DFT results

| Crystal | Space group | System | Theory | Result |
|---|---|---|---|---|
| orthorhombic ZnHg3Te4 | Amm2 | lattice fixed to that of CdHg3Te4 | DFT-r2SCAN | mean distance to the nearest neighbour 2.799 Å; mean distance from the Zn site to its 4 nearest neighbours 2.750 Å |
| monoclinic MgSn4Se5 | C2/m | iodine substituting for selenium (site 2 of 3), sublattice concentration 1/15 | DFT-r2SCAN | lattice constant a 7.247 Å; lattice constant b 4.170 Å |
| wurtzite InAs | P63mc | holes | HSE06 with spin–orbit coupling | Seebeck coefficient at 300 K (doping 1e+18 per cm³) 392 μV/K; Seebeck coefficient at 300 K (doping 1e+19 per cm³) 220 μV/K; Seebeck coefficient at 300 K (doping 1e+20 per cm³) 94 μV/K; Seebeck coefficient at 300 K (doping 1e+21 per cm³) 35 μV/K |
| Ac3Bi2 | R-3m | - | optB86b-vdW | calculated band gap 0.0 eV |
| tetragonal Hg4BeSe5 | I-4 | - | r2SCAN+rVV10 | electrons per atom (filled shells, Hg 5d) 10; band centre from the valence band top (filled shells, Hg 5d) -6.60 eV; electrons per atom (filled shells, Se 4p) 4.8; band centre from the valence band top (filled shells, Se 4p) -2.60 eV |
| SrY8 | Fmmm | - | DFT-r2SCAN | states at the Fermi level 1.06 per eV per atom |
| Sc4NiIn12 | Im-3m | - | DFT-r2SCAN | interband ε2 (0.5 eV) 115; interband ε2 (0.75 eV) 75; interband ε2 (1 eV) 52; interband ε2 (1.25 eV) 37; interband ε2 (1.5 eV) 33; interband ε2 (2 eV) 27 |
| trigonal GeO2(10-11)/cubic CuI(110) interface | - | - | r2SCAN+rVV10 with HSE06 band edges | valence offset (film less substrate) -3.30 eV; conduction offset (film less substrate) -0.428 eV |